DFT results

Compound & Symmetry & Theory & Volume of the conventional unit cell (32 atoms) [Å³] \\
\hline
Hf3 N8 Ta5 & Amm2 & DFT-PBEsol & 344.3 \\